Simulation summary

weberite-type Pr3NbO7 was studied in r2SCAN meta-GGA (remark: 4f levels left out), where its energy above hull equals 0.0 meV/atom and its density equals 6.47 g/cm³.
Within r2SCAN meta-GGA, trizinc tellurate in R3 is found to have an energy above hull of 30 meV/atom, a cohesive energy of 3.82 eV/atom, a density of 6.50 g/cm³ and a formation energy with spin-orbit coupling of -1.435 eV/atom.
Within r2SCAN+U, MnTeO4 in P21/c is found to have an energy above hull of 26 meV/atom, a density of 5.75 g/cm³ and a formation energy with spin-orbit coupling of -1.499 eV/atom.
Within r2SCAN+rVV10, Rb3NaCe2Se6 in C2/m is found to have an energy above hull of 0.0 meV/atom, a cohesive energy of 4.09 eV/atom and a density of 4.55 g/cm³.
NaInGa2Br8 in P-3 was studied in r2SCAN+rVV10, where its energy above hull equals 11 meV/atom, its cohesive energy equals 2.87 eV/atom and its density equals 4.06 g/cm³.
Within r2SCAN+U, KHgCrF6 in P-31c is found to have an energy above hull of 22 meV/atom, a density of 4.46 g/cm³ and a formation energy with spin-orbit coupling of -2.589 eV/atom.
Within r2SCAN+rVV10, SnPo in R3m is found to have an energy above hull of 0.0 meV/atom, a cohesive energy of 3.10 eV/atom, a density of 7.93 g/cm³ and a formation energy with spin-orbit coupling of -0.070 eV/atom.
Within r2SCAN+U+rVV10, Fe2ZrI8 in C2/m is found to have an energy above hull of 51 meV/atom, a density of 4.71 g/cm³ and a formation energy with spin-orbit coupling of -0.650 eV/atom.
Within r2SCAN meta-GGA, YBi3V4O16 in C222 is found to have an energy above hull of 3 meV/atom, a cohesive energy of 5.54 eV/atom, a density of 5.78 g/cm³ and a formation energy with spin-orbit coupling of -2.335 eV/atom.
CsSb4Cl13 in I-4 was studied in r2SCAN+rVV10, where its energy above hull equals 0.0 meV/atom, its cohesive energy equals 2.87 eV/atom, its density equals 3.38 g/cm³ and its formation energy with spin-orbit coupling equals -1.255 eV/atom.
Within r2SCAN meta-GGA, K2BaMo2O8 in R-3m is found to have an energy above hull of 0.0 meV/atom, a cohesive energy of 5.41 eV/atom and a density of 4.00 g/cm³.
Within r2SCAN+rVV10, C14H16CdCl4N2 in P21/c is found to have an energy above hull of 145 meV/atom, a cohesive energy of 4.64 eV/atom and a density of 1.76 g/cm³.